DFT results

When cubic AuCaBaSb in F$\bar{4}$3m, #216 is calculated with r²SCAN and r²SCAN+rVV10, the highest polar longitudinal frequency is 157 cm-1. When trigonal SiC in P3m1, #156 ((11$\bar{2}$0)-plane biaxial strain: -1.5%) is calculated with GFN1-xTB (tight binding), the lowest optical phonon at the zone centre (negative if imaginary) is 143.7 cm⁻¹. We ran r²SCAN with HSE06 band edges on Zn on Sn's site in Li2ZnSnSe4 in Pc (in the growth that favours it most) (remark: further charges may be stable) and found that its formation energy with Fermi level at valence band top (charge +2) is 1.12 eV, its formation energy with Fermi level at valence band top (charge 0) is 1.75 eV, its formation energy with Fermi level at valence band top (charge -1) is 2.59 eV and its formation energy with Fermi level at valence band top (charge -2) is 4.06 eV. When tetragonal Al$_{2}$Ir$_{3}$Mg in P4/mmm, #123 is calculated with DFT (r2SCAN), the shear modulus is 128 GPa, the Young's modulus is 319 GPa, the Poisson ratio is 0.25, the density is 13.1 g/cm³, the hydrostatic bulk modulus is 211 GPa and the universal anisotropy index is 0.03. When orthorhombic SnCuSb$_{2}$ in Cmmm, #65 is calculated with DFT (r2SCAN), the lowest optical phonon at the zone centre (negative if imaginary) is 64.85 cm⁻¹. We ran DFT (r2SCAN) on LiY2Os in Fm-3m and found that its states at the Fermi level is 0.65 per eV per atom. When tetragonal Pd$_{4}$Ni$_{2}$Te in P4/mmm, #123 is calculated with DFT (PBEsol) (remark: the magnetic order is undecided), the largest atomic moment is 0.77 μB, the magnetisation is 0.15 T, the size of the spin polarisation at Fermi level is 66 % and the lead of parallel spins over the best other order is 3 meV per magnetic atom. When hulsite (Fe$_{3}$O$_{5}$B) is calculated with r²SCAN+U, the Curie Weiss temperature is -141 K. When tetragonal AgPd$_{3}$Hf$_{2}$ in P4mm, #99 is calculated with PET-OMat-S (machine-learned potential) (remark: without LO-TO splitting), the highest zone-center phonon frequency is 178 cm-1. We ran DFT (r2SCAN) on trigonal Cu$_{3}$PdHg$_{2}$ in P$\bar{3}$m1, #164 (remark: without LO-TO splitting) and found that its highest zone-center phonon frequency is 173 cm-1. We ran DFT (r2SCAN) on rhombohedral Be$_{7}$Ni$_{2}$Ta$_{3}$ in R$\bar{3}$m, #166 and found that its density is 9.27 g/cm³, its cohesive energy is 5.27 eV/atom and its states at Fermi level is 0.56 per eV per atom. We ran r²SCAN+rVV10 on the (010) surface of (S4)(S6)(As4O6)2 in Cm and found that its surface energy is 0.13 J/m2. When monoclinic Cu$_{3}$Pt$_{4}$Fe$_{2}$ in C2/m, #12 is calculated with DFT (r2SCAN), the magnetisation is 0.74 T and the spin polarisation at Fermi level is -36 %. We ran r²SCAN+rVV10 on P4/ncc Sr3SiO5(101) on I4/mmm Ca4Bi2O(001) and found that its work of separation is 1.06 J/m², its shortest distance across is 2.14 Å and its interface dipole is -1.14 eV. We ran r²SCAN+rVV10 on monoclinic Au$_{2}$GeV$_{2}$Se$_{4}$ in P2$_{1}$/c, #14 and found that its mean Bader charge (Au) is -0.26 e, its mean Bader charge (Ge) is 0.62 e, its mean Bader charge (V) is 1.33 e and its mean Bader charge (Se) is -0.69 e. We ran r²SCAN+rVV10 on monoclinic BaAs$_{2}$(001) surface in Pc, #7 (BaAs-terminated, with As beneath) and found that its work function is 3.87 eV. When cubic Ni$_{2}$Ta$_{4}$C in Fd$\bar{3}$m, #227 is calculated with DFT (r2SCAN), the bulk modulus is 244 GPa. We ran r²SCAN+rVV10 on monoclinic VO$_{5}$As in P2$_{1}$/c, #14 and found that its rms displacement along one axis at 298 K (V) is 0.078 Å, its rms displacement along one axis at 298 K (As) is 0.074 Å and its rms displacement along one axis at 298 K (O) is 0.097 Å. We ran DFT (PBEsol) on cubic Cu$_{4}$PtAl in F$\bar{4}$3m, #216 and found that its bulk modulus is 177 GPa. When trigonal Zn$_{2}$CdS$_{3}$ in P3m1, #156 is calculated with DFT (PBEsol), the volume is 21.0 Å³/atom. We ran DFT (r2SCAN) on CaBe4CN2 in P4/mmm and found that its formation energy is -0.88 eV/atom. We ran HSE06+D3 on orthorhombic ScGeSe$_{3}$ in Cmc2$_{1}$, #36 and found that its volume is 22.6 Å³/atom. We ran DFT (r2SCAN) on tetragonal WNb$_{3}$(216) surface in P4/mmm, #123 and found that its work function is 3.86 eV. When Ru2B3 on Si(111) is calculated with r²SCAN with HSE06 band edges (remark: this method failed its lab check), the electron barrier is 0.87 eV and the hole barrier is 0.25 eV.